DFT results

YBiB15C11N15H26Te3 (P1)
functional: HSE06 with spin-orbit coupling
band gap with spin-orbit coupling in HSE06: 0.39 eV
spin splitting at the valence edge in HSE06: 0.000 meV
linear coefficient of the valence edge's spin splitting in HSE06: 0.05 eV Å
share of Rashba's pattern in the valence edge's spins in HSE06: 0.00 %
spin splitting at the conduction edge in HSE06: 140 meV
linear coefficient of the conduction edge's spin splitting in HSE06: 1.87 eV Å